Computed values

r2SCAN+rVV10 run on C13H12N4O7 (space group P-1) finished: E_hull = 355 meV atom⁻¹, E_coh = 4.93 eV per atom, theoretical density = 1.64 g/cm³
r2SCAN+rVV10 run on Ca4AsBr5 (space group C2/m) finished: E_hull = 2 meV atom⁻¹, E_coh = 4.05 eV per atom, theoretical density = 3.45 g/cm³
DFT-r2SCAN run on monoclinic RuAcO₄Cl (space group C2/m) finished: E_hull = 49 meV atom⁻¹, E_coh = 5.19 eV per atom, theoretical density = 4.92 g/cm³, formation energy E_f calculated with spin–orbit coupling (SOC) = -1.977 eV per atom
r2SCAN+rVV10 run on monoclinic Sr₅BaPo₆ (space group C2/m) finished: E_hull = 6 meV atom⁻¹, E_coh = 3.99 eV per atom, theoretical density = 6.25 g/cm³, formation energy E_f calculated with spin–orbit coupling (SOC) = -1.668 eV per atom
r2SCAN+U+rVV10 run on monoclinic Fe₂AgCl₆ (space group C2) finished: E_hull = 69 meV atom⁻¹, theoretical density = 3.18 g/cm³
DFT-r2SCAN run on rhombohedral NbLi₇O₆ (space group R3) finished: E_hull = 39 meV atom⁻¹, E_coh = 4.79 eV per atom, theoretical density = 3.08 g/cm³
DFT-r2SCAN run on tetragonal Ag₂Ba₂TeSeF₂ (space group P4mm) finished: E_hull = 4 meV atom⁻¹, E_coh = 4.28 eV per atom, theoretical density = 6.41 g/cm³, formation energy E_f calculated with spin–orbit coupling (SOC) = -2.231 eV per atom
DFT-r2SCAN run on tetragonal ZrDyLi₂F₈ (space group I4̄) (remark: 4f levels left out) finished: E_hull = 45 meV atom⁻¹, theoretical density = 5.02 g/cm³, net non-4f magnetic moment = 1 μB per formula unit
r2SCAN+rVV10 run on monoclinic Y₂ErK₃Se₆ (space group C2/m) (remark: 4f levels left out) finished: E_hull = 0.0 meV atom⁻¹, theoretical density = 4.57 g/cm³
DFT-r2SCAN run on tetragonal Zr₅CaBa₄O₁₅ (space group I4̄2m) finished: E_hull = 29 meV atom⁻¹, E_coh = 6.82 eV per atom, theoretical density = 5.88 g/cm³
DFT-r2SCAN run on Cd2(BO3)(OH)·H2O (space group P1) finished: E_hull = 46 meV atom⁻¹, E_coh = 4.16 eV per atom, theoretical density = 4.52 g/cm³
DFT-r2SCAN run on orthorhombic AgTaO₅Se (space group Pbcm) finished: E_hull = 0.0 meV atom⁻¹, E_coh = 5.18 eV per atom, theoretical density = 6.49 g/cm³, formation energy E_f calculated with spin–orbit coupling (SOC) = -1.726 eV per atom
r2SCAN+U+rVV10 run on trigonal VPbTlCl₆ (space group P312) finished: E_hull = 67 meV atom⁻¹, theoretical density = 4.15 g/cm³, formation energy E_f calculated with spin–orbit coupling (SOC) = -1.283 eV per atom
r2SCAN+rVV10 run on monoclinic PaLi₃Te₄ (space group P2/c) finished: E_hull = 20 meV atom⁻¹, E_coh = 3.79 eV per atom, theoretical density = 5.79 g/cm³, formation energy E_f calculated with spin–orbit coupling (SOC) = -1.081 eV per atom
r2SCAN+rVV10 run on monoclinic NbKCsSe₂S (space group C2/m) finished: E_hull = 44 meV atom⁻¹, E_coh = 4.17 eV per atom, theoretical density = 3.71 g/cm³